Calculated properties

When intermetallic Au2CuPd2Sn (R3m) is calculated with PET-MAD-S 1.6 (machine-learned potential), the cell volume (hexagonal axes) is 314.6 Å³, the number of atoms in the cell is 18 and the volume per atom is 17.48 Å³. We ran DFT-PBEsol on Mg2BiSbO6 (R-3) and found that its cell volume V (hexagonal axes) is 380.1 Å³ and its number of formula units Z is 3. We ran PET-OMAD-S (machine-learned potential) on the beryllium lead sulfide BePbS2 (C2/m) and found that its cell volume (24 atoms) is 493.2 Å³. We ran DFT-r2SCAN on NiPt4 (R-3m) and found that its conventional cell volume (hexagonal axes) is 218.8 Å³, its number of atoms in the cell is 15 and its volume per atom is 14.59 Å³. We ran SevenNet-l3i5 (machine-learned potential) on intermetallic SrMg (Pm-3m) and found that its conventional cell volume (Z = 1) is 73.59 Å³. When GeSi3 (P-4m2) is calculated with PET-OMat-S (machine-learned potential), the conventional cell volume is 84.51 Å³ and the number of formula units Z is 1. When Al2AsSb (R3m) is calculated with DFT (LDA), the volume of the unit cell (hexagonal axes) is 308.0 Å³ and the number of atoms in the cell is 12. When Rb2SrGeCl6 (P21/c) is calculated with r2SCAN+rVV10, the conventional cell volume is 604.8 Å³, the number of formula units Z is 2 and the volume per atom is 30.24 Å³. When TlHg3Cd3GeAs3S12 (R3) is calculated with r2SCAN+rVV10, the cell volume V (hexagonal axes, Z = 3) is 1748 Å³. When hexagonal WSi2 (P6222) is calculated with HISS, the volume of the conventional unit cell (9 atoms) is 118.0 Å³ and the volume per atom is 13.11 Å³. When W2S3Te (Pm) is calculated with rVV10, the unit cell volume is 124.7 Å³, the number of formula units Z is 1 and the volume per atom is 20.78 Å³. We ran DFT-r2SCAN on RbV2OTe2 (P4/mmm) and found that its volume of the unit cell (Z = 1) is 142.3 Å³.